DFT results

r2SCAN+rVV10 run on ZrSe2Br2 in C2/m finished: monolayer thickness excluding van der Waals radii = 4.27 Å, basal spacing of the crystal = 6.52 Å, distance of closest approach between atoms of different layers = 3.53 Å
PBE0 run on Bi2O2Se in I4/mmm, +1.5% shear strain between [001] and [110] finished: calculated energy gap = 1.8 eV
HSE06 with spin–orbit coupling run on Cu4TiTe4 in I-42m, holes finished: maximum PF/τ at room temperature with a Seebeck coefficient of at least 100 μV/K in magnitude = 7.9 ×10¹⁰ W/(m K² s)
r2SCAN run on NiSi/Si(111) contact, with interfacial B finished: areal energy density of the interface = 1.29 J/m²